Crystal & Space group & Method & Remark & Result \\
\hline
Ti3Pt2CoAl3 & P-62m & MACE-MPA-0 (machine-learned potential) & - & volume of the conventional unit cell 137.4 Å³; number of formula units Z 1 \\
K2CO3 & Pmmn & DFT (r2SCAN) & - & volume of the conventional unit cell 209.6 Å³; number of formula units Z 2 \\
Fe2Pt3Ni3 & P4mm & DFT (PBEsol) & - & volume of the conventional unit cell 100.6 Å³; number of formula units Z 1 \\
LaCu$_{2}$Zn$_{2}$ & Fmmm, no. 69 & PET-OMat-S (machine-learned potential) & - & volume of the conventional unit cell 371.1 Å³; number of atoms in the cell 20 \\
Ti$_{4}$NiP & P4/mcc, no. 124 & DFT (r2SCAN) & - & volume of the conventional unit cell (Z = 2) 176.0 Å³ \\
CaAuZn$_{2}$ & R3m, no. 160 & DFT (PBEsol) & - & volume of the conventional unit cell (hexagonal axes) 248.4 Å³; number of formula units Z 3; volume per atom 20.70 Å³ \\
TbNb$_{2}$Al$_{4}$ & I4/mmm, no. 139 & DFT (r2SCAN) & - & volume of the conventional unit cell (14 atoms) 259.8 Å³; volume per atom 18.56 Å³ \\
rutile HfO2 & P42/mnm & DFT (PBEsol) & - & volume of the conventional unit cell 74.88 Å³; number of formula units Z 2; volume per atom 12.48 Å³ \\
Sn$_{3}$SiGe$_{2}$O$_{12}$ & P2, no. 3 & rigid-ion Morse (force field) & doubtful: it relaxed to a cell whose proportions differ from the given one's by over 8% & volume of the conventional unit cell (Z = 1) 329.5 Å³; volume per atom 18.30 Å³ \\
CaCdV$_{2}$O$_{7}$ & C2, no. 5 & r2SCANh & - & volume of the conventional unit cell 314.2 Å³; number of atoms in the cell 22; volume per atom 14.28 Å³ \\
CuSbS$_{2}$ & R3m, no. 160 & MACE-MPA-0 (machine-learned potential) & - & volume of the conventional unit cell (hexagonal axes) 290.4 Å³; number of formula units Z 3 \\
celestite (SrSO$_{4}$) & - & MACE-MPA-0 (a learned potential that was trained on PBE), at its own relaxed structure and not DFT's & - & volume of the conventional unit cell (24 atoms) 323.0 Å³; volume per atom 13.46 Å³ \\
CaAl$_{2}$Se$_{4}$ & P4/nbm, no. 125 & r2SCAN+rVV10 & - & volume of the conventional unit cell (14 atoms) 347.5 Å³ \\
AuPd$_{2}$SnBi & P3m1, no. 156 & r2SCAN+rVV10 & - & volume of the conventional unit cell (5 atoms) 113.5 Å³ \\
Fe4CoIr7 & Cmmm & DFT (PBEsol) & not the ground state & volume of the conventional unit cell 304.6 Å³; number of atoms in the cell 24 \\
CsRh$_{2}$As$_{2}$ & I4/mmm, no. 139 & DFT (r2SCAN) & - & volume of the conventional unit cell (Z = 2) 240.4 Å³ \\
SnGeS$_{2}$ & Cm, no. 8 & DFT (PBE) & - & volume of the conventional unit cell 186.5 Å³; number of formula units Z 2 \\
CaZnSi$_{2}$O$_{6}$ clinopyroxene & - & DFT (PBEsol) & - & volume of the conventional unit cell 443.3 Å³; number of atoms in the cell 40 \\
In$_{3}$GaAs$_{4}$ & Cm, no. 8 & DFT (r2SCAN) & - & volume of the conventional unit cell 432.2 Å³; number of formula units Z 2; volume per atom 27.01 Å³ \\
CdGeP$_{2}$ & P$\bar{4}$m2, no. 115 & BLYP & - & volume of the conventional unit cell 100.3 Å³; number of atoms in the cell 4; volume per atom 25.08 Å³ \\
Mg$_{2}$Cd$_{2}$SeTe$_{3}$ & Pm, no. 6 & DFT (PBEsol) & - & volume of the conventional unit cell 254.9 Å³; number of formula units Z 1; volume per atom 31.86 Å³ \\
orthorhombic CaSnO$_{3}$ & - & r2SCAN+rVV10 & - & volume of the conventional unit cell 245.4 Å³; number of atoms in the cell 20 \\
Ag$_{2}$ICl & P4/mmm, no. 123 & DFT (r2SCAN) & - & volume of the conventional unit cell (4 atoms) 101.1 Å³ \\
ZrHf3N4 & C2/m & PET-OMat-S (machine-learned potential) & - & volume of the conventional unit cell (16 atoms) 188.4 Å³ \\
TaSi & Cmcm, no. 63 & DFT (r2SCAN) & - & volume of the conventional unit cell 121.0 Å³; number of formula units Z 4; volume per atom 15.12 Å³ \\
SrZrTe$_{3}$ & Pnma, no. 62 & r2SCAN+rVV10 & - & volume of the conventional unit cell 638.2 Å³; number of formula units Z 4 \\
Na3In3Ga2N6 & P-6 & DFT-LDA & - & volume of the conventional unit cell (14 atoms) 197.8 Å³ \\
Y$_{16}$Sc$_{3}$Al$_{5}$O$_{36}$ & P1, no. 1 & DFT (r2SCAN) & - & volume of the conventional unit cell 840.3 Å³; number of formula units Z 1 \\
Sr$_{3}$CaF$_{8}$ & Pm$\bar{3}$m, no. 221 & DFT (PBEsol) & - & volume of the conventional unit cell (12 atoms) 182.9 Å³ \\
Sc & Im$\bar{3}$m, no. 229 & DFT (PBEsol) & - & volume of the conventional unit cell 47.69 Å³; number of atoms in the cell 2 \\
Nb3Zn2In & P4/mmm & DFT (r2SCAN) & - & volume of the conventional unit cell 102.2 Å³; number of atoms in the cell 6 \\
Zr6SnSi2 & P-62m & DFT (r2SCAN) & - & volume of the conventional unit cell 375.5 Å³; number of atoms in the cell 18 \\